Computed values

r²SCAN+rVV10 run on monolayer PdS2 on Ir(111) (remark: the sheet didn't stay whole) finished: unrelaxed work of separation = 2.03 J/m², spacing = 2.23 Å, work function of the contact = 5.63 eV, change of vacuum level on adding the sheet = -0.506 eV